Calculated properties

| crystal | symmetry | method | volume of the conventional unit cell [Å³] | number of atoms in the cell |
|---|---|---|---|---|
| Zr9Ti | Amm2 | r²SCAN | 458.0 | 20 |